Compound & Space group & Functional & Remark & Result \\
\hline
CsCuS$_{4}$ & P2$_{1}$2$_{1}$2$_{1}$ & r²SCAN + SOC & The holes are so heavy that they may hop rather than move in bands, which the calculation assumes & 900 K thermoelectric power (TEP) without doping -437 uV/K \\
Rb3TiCl6 & P-1 & DFT-HSE06 & - & maximum absolute site-projected moment within Ti spheres 0.82 Bohr magnetons \\